Computed values

compound & symmetry & system & method & remark & result \\
\hline
cubic MgCoRh$_{2}$ & Fm$\bar{3}$m & - & DFT (r2SCAN) & - & mean atomic volume 14 Å^3/atom \\
tetragonal Na$_{2}$Li$_{2}$SeS & P4mm & - & DFT (r2SCAN) & - & m$_{e}$* (∥ ab) 0.33 mₑ; electron mass parallel to the c-axis 0.29 mₑ \\
tetragonal FePd$_{5}$ & P4/mmm & - & DFT (r2SCAN) & - & net spin moment 0.8 μB per atom \\
cubic AgTeF$_{6}$ & Fm$\bar{3}$m & +2.4% biaxial strain in the (111) plane & HISS & - & mean atomic volume 21 Å^3/atom \\
rhombohedral Al$_{4}$B$_{6}$O$_{15}$ & R3 & - & DFT (r2SCAN) & - & ⟨ε$_{static}$⟩ 5.4; average polar phonon energy 112 meV; average phonon energy ⟨ħω⟩ 79 meV \\
La3AgSiSe7 & P63 & N on Se's site, site 6c at 0.11 0.59 0.72, in the growth that favours it most & r2SCAN with HSE06 band edges & further charges may be stable & formation energy ΔE$_{f}$ with the Fermi level at the center of the bandgap 2.30 eV \\
cubic PdScTe & F$\bar{4}$3m & wavelength: 633, thickness: 10 & r2SCAN, for the best-conducting or the mean polarisation & above a zero of ε1 at 1.75 eV that is too damped to count & E$_{pl}$ of the lowest plasmon mode (best-conducting or average polarization) 13.23 eV \\
orthorhombic silicon triboride (SiB$_{3}$) & Imma & - & DFT (r2SCAN) & - & ∂P$_{a}$/∂T at constant strain at 300 K 2.0 MPa/K; compressive thermal stress along b per unit temperature rise in a fixed cell at 300 K 1.7 MPa/K; ∂P$_{c}$/∂T at constant strain at 300 K 1.4 MPa/K \\
orthorhombic potassium copper phosphate (KCuPO$_{4}$) & Cmce & - & DFT (r2SCAN) & - & net spin moment 0.0 μB per atom \\
orthorhombic Sr$_{3}$Mn$_{2}$N$_{4}$ & Pnna & - & DFT (r2SCAN) & - & 44 component of the elastic stiffness tensor in Voigt notation 24.4 GPa; 55 component of the elastic stiffness tensor in Voigt notation 43.8 GPa; 66 component of the elastic stiffness tensor in Voigt notation 43.9 GPa \\
K2P3 & Fmmm & holes & HSE06 + spin-orbit coupling & - & Seebeck coefficient (1e+18 cm⁻³ doping, 900 K) 620 uV/K; Seebeck coefficient (1e+19 cm⁻³ doping, 900 K) 425 uV/K; Seebeck coefficient (1e+20 cm⁻³ doping, 900 K) 234 uV/K; Seebeck coefficient (1e+21 cm⁻³ doping, 900 K) 76 uV/K \\
Cu2Sb on β-Ga2O3(100) & - & - & r2SCAN with HSE06 band edges & this method failed its lab check & Φ$_{Bn}$ 0.94 eV; Φ$_{Bp}$ 3.25 eV \\
trigonal Tl$_{2}$Sn$_{2}$Si$_{2}$O$_{7}$ & P$\bar{3}$m1 & - & DFT (r2SCAN) & - & formation energy from the elements -2.1 eV/atom \\
monoclinic TiSn$_{2}$S$_{2}$Se$_{4}$ & C2/m & - & DFT (LDA) & - & calculated VBM–CBM gap 0.0 eV \\
rhombohedral Pd$_{3}$Si$_{2}$ & R$\bar{3}$m & +1.2% biaxial strain in the (0001) plane & MS2 & - & calculated VBM–CBM gap 0.0 eV \\
hexagonal BaMn(CO$_{3}$)F$_{2}$ & P6$_{3}$/m & - & r2SCAN+U shifted to the HSE06 gap & - & refractive index extrapolated to infinite wavelength 1.66; optical permittivity ε$_{opt}$ 2.76; refractive index at 589 nm 1.68; static electronic birefringence 0.097; birefringence at a wavelength of 589 nm 0.102; Abbe value 65 \\
2D heterostructure ZrSSe/WSSe & - & - & HSE06 with r2SCAN's spin-orbit shift & - & calculated band gap E$_{g}$ of the bottom layer 1.90 eV; calculated band gap E$_{g}$ of the top layer 1.38 eV \\
monoclinic Fe$_{3}$CoP$_{4}$ & Pm & neutral P monovacancy (site 4 of 4), 32-atom cell, from the pure elements & DFT (r2SCAN) & doubtful: it includes the strain energy of another functional's geometry & energy of formation 2.7 eV \\
rhombohedral Hf$_{6}$Al$_{7}$(0001) surface & R$\bar{3}$m & - & RPBE & - & RPBE-calculated hydrogen adsorption energy ΔE_H* -0.52 eV \\
Pb2B2O5 & P1 & holes & HSE06 + spin-orbit coupling & - & Seebeck coefficient (1e+18 cm⁻³ doping, 900 K) 747 uV/K; Seebeck coefficient (1e+19 cm⁻³ doping, 900 K) 548 uV/K; Seebeck coefficient (1e+20 cm⁻³ doping, 900 K) 350 uV/K; Seebeck coefficient (1e+21 cm⁻³ doping, 900 K) 149 uV/K \\
monoclinic Sr$_{5}$P$_{3}$ & C2/m & - & r2SCAN+rVV10 & - & mean atomic volume 31 Å^3/atom \\
rhombohedral CaZnAsH & R$\bar{3}$m & on the lattice of CaZnPH & PBEsol+D3(BJ) & - & calculated direct gap E$_{g}$,dir 1.994 eV \\
Na3CuBr4 & I-42m & - & r2SCAN+rVV10 & - & valence-band hole effective mass within the ab plane 38 mₑ \\
monoclinic PdIn & C2/m & - & DFT (r2SCAN) & - & bulk elastic modulus 118 GPa \\
orthorhombic BiSbSe3 & Pnma & interstitial Se & r2SCAN+rVV10 with HSE06 band edges & further charges may be stable & zero-phonon line for hole capture in charge state +1 0.84 eV; Franck–Condon relaxation energy on hole trapping by the +1 charge state 0.49 eV \\
rhombohedral CdIn$_{4}$As$_{4}$Se & R3m & substitutional Tb on the Cd site, in the growth that favours it most & r2SCAN+rVV10 with HSE06 band edges & - & defect formation energy at the valence band maximum (q = +1) 0.75 eV; defect formation energy at the valence band maximum (q = 0) 1.18 eV \\
monoclinic RuS$_{3}$O$_{9}$ & Cc & - & DFT (r2SCAN) & - & 44 component of the elastic stiffness tensor in Voigt notation 13.1 GPa; 55 component of the elastic stiffness tensor in Voigt notation 24.1 GPa; 66 component of the elastic stiffness tensor in Voigt notation 24.8 GPa; 15 component of the elastic stiffness tensor in Voigt notation -10.0 GPa; 25 component of the elastic stiffness tensor in Voigt notation -5.8 GPa; 35 component of the elastic stiffness tensor in Voigt notation 3.4 GPa \\
trigonal InGeS$_{3}$ & P$\bar{3}$1m & Ge monovacancy & r2SCAN+rVV10 with HSE06 band edges & further charges may be stable & N$_{unpaired}$ (q = +2) 0.00; N$_{unpaired}$ (q = +1) 1; N$_{unpaired}$ (q = 0) 0.00; N$_{unpaired}$ (q = -2) 0.00 \\
Mg3ZnIn3 & Cmmm & - & DFT (r2SCAN) & - & ε$_{1}$ at 633 nm -21; ε″(633 nm) 14 \\
orthorhombic Sc$_{3}$NiB$_{7}$ & Cmcm & - & DFT (r2SCAN) & - & ρλ along the worst axis 40.3 ×10⁻¹⁶ Ω m² \\
tetragonal CdPb$_{4}$SSe$_{4}$ & I$\bar{4}$m2 & - & hybrid DFT (HSE06) & - & formation energy from the elements -0.4 eV/atom \\
Ca3Ga2N4 & C2/m & - & DFT (r2SCAN) & - & maximum phonon frequency 705 cm⁻¹; zone-center wavenumber ν$_{LO}$ of the highest longitudinal mode 705 cm⁻¹; average phonon frequency 323 cm⁻¹; first-moment Debye temperature 620 K; widest phononic band gap 0 cm⁻¹; zero-point energy 60.1 meV atom⁻¹ \\